Simulation summary

Compound	Method	Remark	Result
melt-quenched amorphous Al₃₄.₆Ba₅.₅Sr₅.₅O₃₇.₆N₁₆.₉	r2SCAN+rVV10	a learned potential made the glass; this method failed its lab check; its conductivities tend to be low	thermal conductivity at 100 K from Allen-Feldman theory 0.374 W m⁻¹ K⁻¹; thermal conductivity at 150 K from Allen-Feldman theory 0.562 W m⁻¹ K⁻¹; thermal conductivity at 200 K from Allen-Feldman theory 0.701 W m⁻¹ K⁻¹; thermal conductivity at 250 K from Allen-Feldman theory 0.803 W m⁻¹ K⁻¹; thermal conductivity at 400 K from Allen-Feldman theory 0.972 W m⁻¹ K⁻¹; thermal conductivity at 500 K from Allen-Feldman theory 1.03 W m⁻¹ K⁻¹
melt-quenched amorphous IZO (In:Zn = 92:8)	r2SCAN+rVV10	a learned potential made the glass; this method failed its lab check; its conductivities tend to be low	thermal conductivity at 600 K from Allen-Feldman theory 0.884 W m⁻¹ K⁻¹
melt-quenched amorphous Ti/Hf-doped Al₂O₃ (14 cation % Ti and 9 cation % Hf)	r2SCAN+rVV10	a learned potential made the glass; this method failed its lab check; its conductivities tend to be low	thermal conductivity at 600 K from Allen-Feldman theory 1.61 W m⁻¹ K⁻¹
amorphous Ge30As6Te64	r2SCAN+rVV10	a learned potential made the glass; this method failed its lab check; its conductivities tend to be low	thermal conductivity at 100 K from Allen-Feldman theory 0.127 W m⁻¹ K⁻¹; thermal conductivity at 150 K from Allen-Feldman theory 0.131 W m⁻¹ K⁻¹; thermal conductivity at 200 K from Allen-Feldman theory 0.133 W m⁻¹ K⁻¹; thermal conductivity at 250 K from Allen-Feldman theory 0.134 W m⁻¹ K⁻¹; thermal conductivity at 400 K from Allen-Feldman theory 0.135 W m⁻¹ K⁻¹; thermal conductivity at 500 K from Allen-Feldman theory 0.135 W m⁻¹ K⁻¹
melt-quenched amorphous germanium-silicon-tellurium-selenium (27 at.% Ge, 42 at.% Si, 5 at.% Te and 26 at.% Se)	r2SCAN+rVV10	a learned potential made the glass; this method failed its lab check; its conductivities tend to be low	thermal conductivity at 600 K from Allen-Feldman theory 0.254 W m⁻¹ K⁻¹
melt-quenched amorphous (Ti₀.₃₅Te₀.₆₅)O₂	r2SCAN+rVV10	a learned potential made the glass; this method failed its lab check; its conductivities tend to be low	thermal conductivity at 600 K from Allen-Feldman theory 0.755 W m⁻¹ K⁻¹
melt-quenched amorphous Hf-Sc-O (cation ratio Hf:Sc = 62:38)	r2SCAN+rVV10	a learned potential made the glass; this method failed its lab check; its conductivities tend to be low	thermal conductivity at 600 K from Allen-Feldman theory 1.06 W m⁻¹ K⁻¹
melt-quenched amorphous Hf₂₀.₃Lu₁₅.₈Si₄.₅O₃₁.₅N₂₇.₉	r2SCAN+rVV10	a learned potential made the glass; this method failed its lab check; its conductivities tend to be low	thermal conductivity at 100 K from Allen-Feldman theory 0.363 W m⁻¹ K⁻¹; thermal conductivity at 150 K from Allen-Feldman theory 0.480 W m⁻¹ K⁻¹; thermal conductivity at 200 K from Allen-Feldman theory 0.571 W m⁻¹ K⁻¹; thermal conductivity at 250 K from Allen-Feldman theory 0.638 W m⁻¹ K⁻¹; thermal conductivity at 400 K from Allen-Feldman theory 0.750 W m⁻¹ K⁻¹; thermal conductivity at 500 K from Allen-Feldman theory 0.785 W m⁻¹ K⁻¹
melt-quenched amorphous indium-tin-selenium (19 at.% In, 11 at.% Sn and 70 at.% Se)	r2SCAN+rVV10	a learned potential made the glass; this method failed its lab check; its conductivities tend to be low	thermal conductivity at 600 K from Allen-Feldman theory 0.177 W m⁻¹ K⁻¹
melt-quenched amorphous HZO (Hf:Zr = 95:5)	r2SCAN+rVV10	a learned potential made the glass; this method failed its lab check; its conductivities tend to be low	thermal conductivity at 600 K from Allen-Feldman theory 1.03 W m⁻¹ K⁻¹
melt-quenched amorphous Si₀.₅₃₈C₀.₂₅₃N₀.₂₀₉:H (9 at.% H, ρ = 2.643 g/cm³)	r2SCAN+rVV10	a learned potential made the glass; this method failed its lab check; its conductivities tend to be low	thermal conductivity at 100 K from Allen-Feldman theory 0.459 W m⁻¹ K⁻¹; thermal conductivity at 150 K from Allen-Feldman theory 0.710 W m⁻¹ K⁻¹; thermal conductivity at 200 K from Allen-Feldman theory 0.887 W m⁻¹ K⁻¹; thermal conductivity at 250 K from Allen-Feldman theory 1.01 W m⁻¹ K⁻¹; thermal conductivity at 400 K from Allen-Feldman theory 1.21 W m⁻¹ K⁻¹; thermal conductivity at 500 K from Allen-Feldman theory 1.28 W m⁻¹ K⁻¹
amorphous C59H32Si9 at 2.151 g/cm³	r2SCAN+rVV10	a learned potential made the glass; this method failed its lab check; its conductivities tend to be low	thermal conductivity at 600 K from Allen-Feldman theory 1.40 W m⁻¹ K⁻¹
melt-quenched amorphous gallium-tellurium-selenium (13 at.% Ga, 69 at.% Te and 18 at.% Se)	r2SCAN+rVV10	a learned potential made the glass; this method failed its lab check; its conductivities tend to be low	thermal conductivity at 600 K from Allen-Feldman theory 0.140 W m⁻¹ K⁻¹
melt-quenched amorphous IGZO (Ga:In:Zn = 38:34:28)	r2SCAN+rVV10	a learned potential made the glass; this method failed its lab check; its conductivities tend to be low	thermal conductivity at 600 K from Allen-Feldman theory 0.833 W m⁻¹ K⁻¹
melt-quenched amorphous Sn-Ga-W-O (cation ratio Sn:Ga:W = 52:31:17)	r2SCAN+rVV10	a learned potential made the glass; this method failed its lab check; its conductivities tend to be low	thermal conductivity at 100 K from Allen-Feldman theory 0.401 W m⁻¹ K⁻¹; thermal conductivity at 150 K from Allen-Feldman theory 0.536 W m⁻¹ K⁻¹; thermal conductivity at 200 K from Allen-Feldman theory 0.630 W m⁻¹ K⁻¹; thermal conductivity at 250 K from Allen-Feldman theory 0.696 W m⁻¹ K⁻¹; thermal conductivity at 400 K from Allen-Feldman theory 0.803 W m⁻¹ K⁻¹; thermal conductivity at 500 K from Allen-Feldman theory 0.837 W m⁻¹ K⁻¹
melt-quenched amorphous IZO (Zn:In = 64:36)	r2SCAN+rVV10	a learned potential made the glass; this method failed its lab check; its conductivities tend to be low	thermal conductivity at 600 K from Allen-Feldman theory 0.853 W m⁻¹ K⁻¹
melt-quenched amorphous Sn-Zn-Ge-O (cation ratio Sn:Zn:Ge = 52:28:20)	r2SCAN+rVV10	a learned potential made the glass; this method failed its lab check; its conductivities tend to be low	thermal conductivity at 100 K from Allen-Feldman theory 0.420 W m⁻¹ K⁻¹; thermal conductivity at 150 K from Allen-Feldman theory 0.556 W m⁻¹ K⁻¹; thermal conductivity at 200 K from Allen-Feldman theory 0.648 W m⁻¹ K⁻¹; thermal conductivity at 250 K from Allen-Feldman theory 0.713 W m⁻¹ K⁻¹; thermal conductivity at 400 K from Allen-Feldman theory 0.814 W m⁻¹ K⁻¹; thermal conductivity at 500 K from Allen-Feldman theory 0.845 W m⁻¹ K⁻¹
melt-quenched amorphous germanium-selenium-sulfur (6 at.% Ge, 37 at.% Se and 57 at.% S)	r2SCAN+rVV10	a learned potential made the glass; this method failed its lab check; its conductivities tend to be low	thermal conductivity at 600 K from Allen-Feldman theory 0.129 W m⁻¹ K⁻¹
melt-quenched amorphous Hf₁₇Zr₁₁Al₇.₄O₆₀.₁N₄.₅	r2SCAN+rVV10	a learned potential made the glass; this method failed its lab check; its conductivities tend to be low	thermal conductivity at 100 K from Allen-Feldman theory 0.407 W m⁻¹ K⁻¹; thermal conductivity at 150 K from Allen-Feldman theory 0.583 W m⁻¹ K⁻¹; thermal conductivity at 200 K from Allen-Feldman theory 0.718 W m⁻¹ K⁻¹; thermal conductivity at 250 K from Allen-Feldman theory 0.817 W m⁻¹ K⁻¹; thermal conductivity at 400 K from Allen-Feldman theory 0.979 W m⁻¹ K⁻¹; thermal conductivity at 500 K from Allen-Feldman theory 1.03 W m⁻¹ K⁻¹
melt-quenched amorphous gallium-antimony-tellurium (8 at.% Ga, 48 at.% Sb and 44 at.% Te)	r2SCAN+rVV10	a learned potential made the glass; this method failed its lab check; its conductivities tend to be low	thermal conductivity at 100 K from Allen-Feldman theory 0.142 W m⁻¹ K⁻¹; thermal conductivity at 150 K from Allen-Feldman theory 0.148 W m⁻¹ K⁻¹; thermal conductivity at 200 K from Allen-Feldman theory 0.150 W m⁻¹ K⁻¹; thermal conductivity at 250 K from Allen-Feldman theory 0.151 W m⁻¹ K⁻¹; thermal conductivity at 400 K from Allen-Feldman theory 0.152 W m⁻¹ K⁻¹; thermal conductivity at 500 K from Allen-Feldman theory 0.152 W m⁻¹ K⁻¹
melt-quenched amorphous germanium-antimony-tellurium (37 at.% Ge, 14 at.% Sb and 49 at.% Te)	r2SCAN+rVV10	a learned potential made the glass; this method failed its lab check; its conductivities tend to be low	thermal conductivity at 100 K from Allen-Feldman theory 0.149 W m⁻¹ K⁻¹; thermal conductivity at 150 K from Allen-Feldman theory 0.155 W m⁻¹ K⁻¹; thermal conductivity at 200 K from Allen-Feldman theory 0.158 W m⁻¹ K⁻¹; thermal conductivity at 250 K from Allen-Feldman theory 0.159 W m⁻¹ K⁻¹; thermal conductivity at 400 K from Allen-Feldman theory 0.160 W m⁻¹ K⁻¹; thermal conductivity at 500 K from Allen-Feldman theory 0.161 W m⁻¹ K⁻¹
amorphous B43N29C28 at 3.231 g/cm³	r2SCAN+rVV10	a learned potential made the glass; the glass is under strong stress; this method failed its lab check; its conductivities tend to be low	thermal conductivity at 100 K from Allen-Feldman theory 0.495 W m⁻¹ K⁻¹; thermal conductivity at 150 K from Allen-Feldman theory 0.986 W m⁻¹ K⁻¹; thermal conductivity at 200 K from Allen-Feldman theory 1.50 W m⁻¹ K⁻¹; thermal conductivity at 250 K from Allen-Feldman theory 1.96 W m⁻¹ K⁻¹; thermal conductivity at 400 K from Allen-Feldman theory 2.94 W m⁻¹ K⁻¹; thermal conductivity at 500 K from Allen-Feldman theory 3.32 W m⁻¹ K⁻¹
amorphous Zn79Ge21 oxide	r2SCAN+rVV10	a learned potential made the glass; this method failed its lab check; its conductivities tend to be low	thermal conductivity at 100 K from Allen-Feldman theory 0.447 W m⁻¹ K⁻¹; thermal conductivity at 150 K from Allen-Feldman theory 0.562 W m⁻¹ K⁻¹; thermal conductivity at 200 K from Allen-Feldman theory 0.634 W m⁻¹ K⁻¹; thermal conductivity at 250 K from Allen-Feldman theory 0.683 W m⁻¹ K⁻¹; thermal conductivity at 400 K from Allen-Feldman theory 0.756 W m⁻¹ K⁻¹; thermal conductivity at 500 K from Allen-Feldman theory 0.778 W m⁻¹ K⁻¹
melt-quenched amorphous germanium-silicon-selenium-sulfur (5 at.% Ge, 26 at.% Si, 56 at.% Se and 13 at.% S)	r2SCAN+rVV10	a learned potential made the glass; this method failed its lab check; its conductivities tend to be low	thermal conductivity at 600 K from Allen-Feldman theory 0.162 W m⁻¹ K⁻¹